DFT results

crystal & space group & case & method & E$_{f}$ [eV per atom] & experiment \\
\hline
La$_{3}$LuSe$_{6}$ & Pnnm & - & PBE0 & -2.3 & - \\
K$_{2}$OsO$_{2}$(OH)$_{4}$ & I4/mmm & - & r²SCAN & -1.1 & - \\
Hf2PtH2 & I4/mmm & - & HSE & -0.7 & - \\
W$_{2}$GaSi$_{3}$ & P4mm & - & r²SCAN & -0.2 & - \\
MoWBC$_{2}$ & Pmm2 & m/n superlattice, m = 2, n = 2 & PET-MAD-S 1.6 (machine-learned potential) & 0.3 & - \\
V$_{4}$OF$_{11}$ & C2 & - & r²SCAN+U & -3.1 & - \\
Cu$_{2}$SnS$_{2}$Se & Cmc2$_{1}$ & - & r²SCAN & -0.4 & - \\
Ti2CoNi & Amm2 & - & r²SCAN & -0.3 & - \\
Y$_{3}$CdN & P4/mmm & - & PET-OMat-S (machine-learned potential) & -0.8 & - \\
C15 Laves phase CeIr$_{2}$ & - & - & revTPSS & -0.7 & - \\
Sm4Cd2PdPtO12 & R3 & - & r²SCAN & -2.3 & - \\
Na$_{4}$Mg$_{5}$Al$_{2}$SiP$_{8}$ & P1 & - & HSEsol & -0.7 & - \\
C$_{30}$H$_{40}$S$_{8}$ & P$\bar{1}$ & - & r²SCAN+rVV10 & -0.1 & - \\
MnHg$_{3}$S$_{2}$Te$_{2}$ & R$\bar{3}$m & - & r²SCAN & -0.2 & - \\
YGeSe & I4/mmm & - & r²SCAN & -1.4 & - \\
K$_{3}$La(PO$_{4}$)$_{2}$ & P2$_{1}$/m & - & r²SCAN & -2.8 & - \\
Ti$_{2}$CO & Fd$\bar{3}$m & - & r²SCAN & -2.0 & - \\
CsAgI$_{2}$ & Cmc2$_{1}$ & - & r²SCAN & -1.1 & - \\
BaRuVO$_{6}$ & P312 & - & r²SCAN & -2.2 & - \\
La3Ir2Pd2Si4 & Immm & - & r²SCAN & -1.1 & - \\
Ba$_{2}$SrAs$_{4}$ & Fdd2 & - & r²SCAN+rVV10 & -1.2 & - \\
NdBi2O4I & P4/mmm & - & r²SCAN & -2.0 & - \\
HfSnS$_{4}$ & P2/m & - & r²SCAN+rVV10 & -1.2 & - \\
La$_{2}$Zn$_{2}$SbAsO$_{2}$ & P4mm & - & r²SCAN & -2.0 & - \\
SrPbSiS4 & P21/m & - & r²SCAN+rVV10 & -1.3 & - \\
Hf$_{3}$Si$_{2}$ & P4/mbm & - & HSE06+D3 & -1.0 & - \\
ordered BiSeI$_{0.5}$Cl$_{0.5}$ & P3m1 & m/n superlattice, m = 1, n = 1 & rev-vdW-DF2 & -0.6 & - \\
HgBe$_{26}$Se$_{27}$ & F$\bar{4}$3m & - & r²SCAN & -0.9 & - \\
K$_{2}$BiMoO$_{4}$(PO$_{4}$) & Ibca & - & r²SCAN & -2.2 & - \\
Mo$_{2}$N & P4$_{2}$/mnm & - & GGA-PBEsol & -0.3 & Mo2N (phase not stated): formation enthalpy -19.5 kcal/mol (298.15 K, combustion calorimetry) \\
SrGa & Cmcm & - & r²SCAN & -0.4 & - \\
SrSb$_{2}$ & P2$_{1}$/m & - & PET-OMat-S (machine-learned potential) & -0.7 & - \\